{"compound": "Pt2InGa3", "space_group": "Pmc21", "method": "r2SCAN", "average net Bader charge per Pt atom [e]": -1.27, "average net Bader charge per In atom [e]": 0.77, "average net Bader charge per Ga atom [e]": 0.59}
{"compound": "Y5Rh4In", "space_group": "P4/mmm", "method": "r2SCAN", "average net Bader charge per Y atom [e]": 1.58, "average net Bader charge per Rh atom [e]": -1.69, "average net Bader charge per In atom [e]": -1.16}
{"compound": "CaHg2CdF8", "space_group": "I-4m2", "method": "r2SCAN", "average net Bader charge per Ca atom [e]": 1.70, "average net Bader charge per Hg atom [e]": 1.37, "average net Bader charge per Cd atom [e]": 1.54, "average net Bader charge per F atom [e]": -0.75}
{"compound": "Sr3Cu2In7", "space_group": "R-3m", "method": "r2SCAN", "average net Bader charge per Sr atom [e]": 1.31, "average net Bader charge per Cu atom [e]": -0.41, "average net Bader charge per In atom [e]": -0.44}
{"compound": "ScNi2Al5", "space_group": "I4/mmm", "method": "r2SCAN", "average net Bader charge per Sc atom [e]": 1.28, "average net Bader charge per Ni atom [e]": -2.35, "average net Bader charge per Al atom [e]": 0.68}
{"compound": "Ca2SnSbO6", "space_group": "P2_1/m", "method": "r2SCAN", "average net Bader charge per Ca atom [e]": 1.61, "average net Bader charge per Sn atom [e]": 2.48, "average net Bader charge per Sb atom [e]": 2.52, "average net Bader charge per O atom [e]": -1.37}
{"compound": "Y6ZnSe5", "space_group": "C2/m", "method": "r2SCAN", "average net Bader charge per Y atom [e]": 1.70, "average net Bader charge per Zn atom [e]": -2.26, "average net Bader charge per Se atom [e]": -1.58}
{"compound": "TlLu2F7", "space_group": "Cmmm", "method": "r2SCAN", "average net Bader charge per Tl atom [e]": 0.91, "average net Bader charge per Lu atom [e]": 2.37, "average net Bader charge per F atom [e]": -0.81}
{"compound": "Rh3Bi2As2", "space_group": "P2_1/c", "method": "r2SCAN", "average net Bader charge per Rh atom [e]": -0.34, "average net Bader charge per Bi atom [e]": 0.48, "average net Bader charge per As atom [e]": 0.03}
{"compound": "K3Tl2AgI6", "space_group": "C2/m", "method": "r²SCAN+rVV10", "average net Bader charge per K atom [e]": 0.82, "average net Bader charge per Tl atom [e]": 0.58, "average net Bader charge per Ag atom [e]": 0.45, "average net Bader charge per I atom [e]": -0.68}
{"compound": "Hf5In2C3", "space_group": "R-3m", "method": "r2SCAN", "average net Bader charge per Hf atom [e]": 1.72, "average net Bader charge per In atom [e]": -0.94, "average net Bader charge per C atom [e]": -2.24}
{"compound": "Pd2AgSn", "space_group": "Fm-3m", "method": "r2SCAN", "average net Bader charge per Pd atom [e]": -0.37, "average net Bader charge per Ag atom [e]": 0.07, "average net Bader charge per Sn atom [e]": 0.67}
{"compound": "Sc4RuPt3", "space_group": "I4/mmm", "method": "r2SCAN", "average net Bader charge per Sc atom [e]": 1.64, "average net Bader charge per Ru atom [e]": -1.28, "average net Bader charge per Pt atom [e]": -1.76}
{"compound": "GePSe", "space_group": "Pnna", "method": "r²SCAN+rVV10", "average net Bader charge per Ge atom [e]": 0.83, "average net Bader charge per P atom [e]": -0.29, "average net Bader charge per Se atom [e]": -0.54}
{"compound": "VCrPd4", "space_group": "P4/mmm", "method": "r2SCAN", "average net Bader charge per V atom [e]": 1.07, "average net Bader charge per Cr atom [e]": 0.86, "average net Bader charge per Pd atom [e]": -0.48}
{"compound": "RbK2MgBr5", "space_group": "Immm", "method": "r²SCAN+rVV10", "average net Bader charge per Rb atom [e]": 0.88, "average net Bader charge per K atom [e]": 0.85, "average net Bader charge per Mg atom [e]": 1.72, "average net Bader charge per Br atom [e]": -0.86}
{"compound": "Ca4AuAl", "space_group": "P21/m", "method": "r2SCAN", "average net Bader charge per Ca atom [e]": 1.24, "average net Bader charge per Au atom [e]": -2.33, "average net Bader charge per Al atom [e]": -2.62}
{"compound": "Mg2FeRuAs2", "space_group": "C2/m", "method": "r2SCAN", "average net Bader charge per Mg atom [e]": 1.61, "average net Bader charge per Fe atom [e]": 0.26, "average net Bader charge per Ru atom [e]": -0.70, "average net Bader charge per As atom [e]": -1.39}
{"compound": "PdAu2Zn2", "space_group": "R-3m", "method": "r2SCAN", "average net Bader charge per Pd atom [e]": -0.25, "average net Bader charge per Au atom [e]": -0.46, "average net Bader charge per Zn atom [e]": 0.59}
{"compound": "RbNaB2Cl8", "space_group": "R-3m", "method": "r²SCAN+rVV10", "average net Bader charge per Rb atom [e]": 0.91, "average net Bader charge per Na atom [e]": 0.91, "average net Bader charge per B atom [e]": 2.05, "average net Bader charge per Cl atom [e]": -0.74}
{"compound": "Rb2TcIBr5", "space_group": "I4mm", "method": "r²SCAN+rVV10", "average net Bader charge per Rb atom [e]": 0.86, "average net Bader charge per Tc atom [e]": 1.36, "average net Bader charge per I atom [e]": -0.41, "average net Bader charge per Br atom [e]": -0.54}
{"compound": "Pb2EuAl3O8", "space_group": "Pn-3m", "method": "r2SCAN", "average net Bader charge per Pb atom [e]": 1.35, "average net Bader charge per Eu atom [e]": 2.12, "average net Bader charge per Al atom [e]": 2.57, "average net Bader charge per O atom [e]": -1.57}
{"compound": "Ti6ZnC", "space_group": "R-3", "method": "r2SCAN", "average net Bader charge per Ti atom [e]": 0.65, "average net Bader charge per Zn atom [e]": -1.45, "average net Bader charge per C atom [e]": -2.46}
{"compound": "Re3B", "space_group": "Cmcm", "method": "r2SCAN", "average net Bader charge per Re atom [e]": 0.20, "average net Bader charge per B atom [e]": -0.59}
{"compound": "Rh2VIn", "space_group": "P4/mmm", "method": "r2SCAN", "average net Bader charge per Rh atom [e]": -0.86, "average net Bader charge per V atom [e]": 1.19, "average net Bader charge per In atom [e]": 0.54}
{"compound": "SrAg2Zn", "space_group": "Cmcm", "method": "r2SCAN", "average net Bader charge per Sr atom [e]": 1.41, "average net Bader charge per Ag atom [e]": -0.65, "average net Bader charge per Zn atom [e]": -0.11}
{"compound": "TaRuRhPt", "space_group": "Pmmm", "method": "r2SCAN", "average net Bader charge per Ta atom [e]": 1.63, "average net Bader charge per Ru atom [e]": -0.27, "average net Bader charge per Rh atom [e]": -0.44, "average net Bader charge per Pt atom [e]": -0.93}
{"compound": "FeSnIrO6", "space_group": "P-31c", "method": "r²SCAN+U", "average net Bader charge per Fe atom [e]": 1.98, "average net Bader charge per Sn atom [e]": 2.55, "average net Bader charge per Ir atom [e]": 2.03, "average net Bader charge per O atom [e]": -1.10}
{"compound": "C15 GdFe2", "space_group": "Fd-3m", "method": "r2SCAN", "average net Bader charge per Gd atom [e]": 1.13, "average net Bader charge per Fe atom [e]": -0.57}
{"compound": "Sr2Ca6Ni", "space_group": "Fm-3m", "method": "r2SCAN", "average net Bader charge per Sr atom [e]": 0.73, "average net Bader charge per Ca atom [e]": 0.35, "average net Bader charge per Ni atom [e]": -3.56}
{"compound": "Y3ZnTe", "space_group": "C2/m", "method": "r²SCAN+rVV10", "average net Bader charge per Y atom [e]": 1.08, "average net Bader charge per Zn atom [e]": -1.58, "average net Bader charge per Te atom [e]": -1.67}
{"compound": "Au4In", "space_group": "Imma", "method": "r2SCAN", "average net Bader charge per Au atom [e]": -0.24, "average net Bader charge per In atom [e]": 0.95}